DFT results

| compound | symmetry | functional | remark | result |
|---|---|---|---|---|
| InFeCu2S4 | I-42m | r2SCAN shifted to the HSE06 gap | - | calculated E_onset − E_g 0.06 eV; photon energy at which the direct absorption coefficient reaches 10 μm⁻¹ 1.84 eV; direct-transition absorption coefficient α(589 nm) 15 per μm; ideal PCE at 0.5 μm absorber thickness (direct transitions only) 30.8 % |
| AlHgTeI | P3m1 | r2SCAN+rVV10 shifted to the HSE06 gap | - | calculated E_onset − E_g 0.14 eV; photon energy at which the direct absorption coefficient reaches 10 μm⁻¹ 3.02 eV; direct-transition absorption coefficient α(589 nm) 0.00 per μm; ideal PCE at 0.5 μm absorber thickness (direct transitions only) 7.8 % |
| PaEr2Rb2S6 | C2/m | r2SCAN+rVV10 shifted to the HSE06 gap | 4f levels left out | calculated E_onset − E_g 0.03 eV; photon energy at which the direct absorption coefficient reaches 10 μm⁻¹ 4.73 eV; direct-transition absorption coefficient α(589 nm) 3.8 per μm; ideal PCE at 0.5 μm absorber thickness (direct transitions only) 17.9 % |
| CrTm2S4 | Pca21 | r2SCAN shifted to the HSE06 gap | 4f levels left out | calculated E_onset − E_g 0.29 eV; photon energy at which the direct absorption coefficient reaches 10 μm⁻¹ 1.73 eV; direct-transition absorption coefficient α(589 nm) 21 per μm; ideal PCE at 0.5 μm absorber thickness (direct transitions only) 26.3 % |
| Mn2LaSiN | Cmcm | r2SCAN shifted to the HSE06 gap | - | calculated E_onset − E_g 0.04 eV; photon energy at which the direct absorption coefficient reaches 10 μm⁻¹ 0.83 eV; direct-transition absorption coefficient α(589 nm) 54 per μm; ideal PCE at 0.5 μm absorber thickness (direct transitions only) 0.4 % |
| CdAgTeBr | R3m | r2SCAN+rVV10 shifted to the HSE06 gap | - | calculated E_onset − E_g 0.04 eV; photon energy at which the direct absorption coefficient reaches 10 μm⁻¹ 3.04 eV; direct-transition absorption coefficient α(589 nm) 3.1 per μm; ideal PCE at 0.5 μm absorber thickness (direct transitions only) 26.1 % |
| AlBa3P3 | P21/c | r2SCAN+rVV10 shifted to the HSE06 gap | - | calculated E_onset − E_g 0.09 eV; photon energy at which the direct absorption coefficient reaches 10 μm⁻¹ 2.14 eV; direct-transition absorption coefficient α(589 nm) 8.1 per μm; ideal PCE at 0.5 μm absorber thickness (direct transitions only) 21.1 % |
| TiTl3Cl6 | P21/c | r2SCAN+U+rVV10 shifted to the HSE06 gap | - | calculated E_onset − E_g 0.14 eV; photon energy at which the direct absorption coefficient reaches 10 μm⁻¹ 4.08 eV; direct-transition absorption coefficient α(589 nm) 0.00 per μm; ideal PCE at 0.5 μm absorber thickness (direct transitions only) 4.4 % |
| ZrSeSI2 | P-1 | r2SCAN+rVV10 shifted to the HSE06 gap | - | calculated E_onset − E_g 0.11 eV; photon energy at which the direct absorption coefficient reaches 10 μm⁻¹ 2.48 eV; direct-transition absorption coefficient α(589 nm) 1.3 per μm; ideal PCE at 0.5 μm absorber thickness (direct transitions only) 19.4 % |
| CoAs2 | P21/c | r2SCAN shifted to the HSE06 gap | - | calculated E_onset − E_g 0.53 eV; photon energy at which the direct absorption coefficient reaches 10 μm⁻¹ 0.99 eV; direct-transition absorption coefficient α(589 nm) 34 per μm; ideal PCE at 0.5 μm absorber thickness (direct transitions only) 3.2 % |
| CsPtH2F8 | P-1 | r2SCAN shifted to the HSE06 gap | - | calculated E_onset − E_g 0.81 eV; photon energy at which the direct absorption coefficient reaches 10 μm⁻¹ 2.61 eV; direct-transition absorption coefficient α(589 nm) 0.25 per μm; ideal PCE at 0.5 μm absorber thickness (direct transitions only) 4.7 % |
| ordered LiTa0.5Nb0.5S2 | P-6m2 | r2SCAN shifted to the HSE06 gap | - | calculated E_onset − E_g 0.75 eV; photon energy at which the direct absorption coefficient reaches 10 μm⁻¹ 2.04 eV; direct-transition absorption coefficient α(589 nm) 16 per μm; ideal PCE at 0.5 μm absorber thickness (direct transitions only) 13.2 % |
| Ag3Cd2Cl8 | C2/m | r2SCAN+rVV10 shifted to the HSE06 gap | - | calculated E_onset − E_g 0.04 eV; photon energy at which the direct absorption coefficient reaches 10 μm⁻¹ 0.72 eV; direct-transition absorption coefficient α(589 nm) 8.4 per μm; ideal PCE at 0.5 μm absorber thickness (direct transitions only) 19.9 % |
| Cu4Dy4K2Se9 | C2/m | r2SCAN shifted to the HSE06 gap | 4f levels left out | calculated E_onset − E_g 1.04 eV; photon energy at which the direct absorption coefficient reaches 10 μm⁻¹ 2.99 eV; direct-transition absorption coefficient α(589 nm) 0.58 per μm; ideal PCE at 0.5 μm absorber thickness (direct transitions only) 10.9 % |
| LuCsGeSe3 | P21/m | r2SCAN+rVV10 shifted to the HSE06 gap | - | calculated E_onset − E_g 0.15 eV; photon energy at which the direct absorption coefficient reaches 10 μm⁻¹ 2.27 eV; direct-transition absorption coefficient α(589 nm) 2.4 per μm; ideal PCE at 0.5 μm absorber thickness (direct transitions only) 25.3 % |
| Ba2PdH6 | Cmce | r2SCAN shifted to the HSE06 gap | - | calculated E_onset − E_g 0.04 eV; photon energy at which the direct absorption coefficient reaches 10 μm⁻¹ 2.63 eV; direct-transition absorption coefficient α(589 nm) 0.00 per μm; ideal PCE at 0.5 μm absorber thickness (direct transitions only) 11.2 % |
| PaSmSe4 | C2/m | r2SCAN+rVV10 shifted to the HSE06 gap | 4f levels left out | calculated E_onset − E_g 0.35 eV; photon energy at which the direct absorption coefficient reaches 10 μm⁻¹ 2.68 eV; direct-transition absorption coefficient α(589 nm) 0.30 per μm; ideal PCE at 0.5 μm absorber thickness (direct transitions only) 15.7 % |
| PdRb2Sb2 | Cmcm | r2SCAN+rVV10 shifted to the HSE06 gap | - | calculated E_onset − E_g 0.29 eV; photon energy at which the direct absorption coefficient reaches 10 μm⁻¹ 1.63 eV; direct-transition absorption coefficient α(589 nm) 54 per μm; ideal PCE at 0.5 μm absorber thickness (direct transitions only) 23.9 % |
| NaLa2InSe4 | P2/m | r2SCAN+rVV10 shifted to the HSE06 gap | - | calculated E_onset − E_g 0.94 eV; photon energy at which the direct absorption coefficient reaches 10 μm⁻¹ 2.84 eV; direct-transition absorption coefficient α(589 nm) 1.1 per μm; ideal PCE at 0.5 μm absorber thickness (direct transitions only) 11.6 % |
| VMnCuO4 | Cmcm | r2SCAN+U shifted to the HSE06 gap | - | calculated E_onset − E_g 0.10 eV; photon energy at which the direct absorption coefficient reaches 10 μm⁻¹ 2.65 eV; direct-transition absorption coefficient α(589 nm) 0.00 per μm; ideal PCE at 0.5 μm absorber thickness (direct transitions only) 11.5 % |
| Cd2Fr2O3 | C2/m | r2SCAN shifted to the HSE06 gap | - | calculated E_onset − E_g 0.05 eV; photon energy at which the direct absorption coefficient reaches 10 μm⁻¹ 3.13 eV; direct-transition absorption coefficient α(589 nm) 2.1 per μm; ideal PCE at 0.5 μm absorber thickness (direct transitions only) 21.4 % |
| CrTlTeO6 | P-31c | r2SCAN shifted to the HSE06 gap | - | calculated E_onset − E_g 0.23 eV; photon energy at which the direct absorption coefficient reaches 10 μm⁻¹ 3.30 eV; direct-transition absorption coefficient α(589 nm) 1.8 per μm; ideal PCE at 0.5 μm absorber thickness (direct transitions only) 21.5 % |
| InCs2Sb | Amm2 | r2SCAN+rVV10 shifted to the HSE06 gap | - | calculated E_onset − E_g 0.01 eV; photon energy at which the direct absorption coefficient reaches 10 μm⁻¹ 1.37 eV; ideal PCE at 0.5 μm absorber thickness (direct transitions only) 18.2 % |
| KBePaS4 | P21/m | r2SCAN shifted to the HSE06 gap | - | calculated E_onset − E_g 0.02 eV; photon energy at which the direct absorption coefficient reaches 10 μm⁻¹ 2.44 eV; direct-transition absorption coefficient α(589 nm) 6.6 per μm; ideal PCE at 0.5 μm absorber thickness (direct transitions only) 24.1 % |